1. LiZrIrSn in F-43m: DFT-r2SCAN (remark: without LO-TO splitting) top zone-centre optical mode 376 1/cm
2. ZnInGaTe2Se2 in P1, electron carriers: r2SCAN with spin–orbit coupling S (900 K, doping 1e+18 cm⁻³) -479 uV/K, S (900 K, doping 1e+19 cm⁻³) -294 uV/K, S (900 K, doping 1e+20 cm⁻³) -164 uV/K
3. Ba3Ca2O5 in P3: DFT-r2SCAN E_compound − E_competing phases 59 meV atom⁻¹, cohesive energy 5.33 eV per atom
4. WFe4 in Fmmm: r2SCAN+rVV10 average volume per atom 12 Å³/atom
5. MnBO3 in P-1: r2SCAN+U effective mass of electrons 2.50 m0
6. Mg2AuGa in P21/m: DFT-r2SCAN absorption cross section per unit volume of a small sphere in water from 400 to 700 nm 14 μm²/μm³, absorption cross section per unit volume of a small sphere in water from 700 to 1350 nm 4.0 μm²/μm³
7. pyrochlore Er2Sn2O7: r2SCAN shifted to the HSE06 gap direct-transition absorption onset at α = 10 × 10⁴ cm⁻¹ 5.75 eV, direct contribution to the absorption coefficient at 589 nm 0.00 per μm, photovoltaic efficiency limit of a 0.5 μm film from direct optical transitions 0.0 %
8. KAg2Cl3 in Cmcm: r2SCAN+rVV10 energy above the ground-state hull 84 meV atom⁻¹, cohesive energy 2.99 eV per atom, mass density 3.60 g/cm³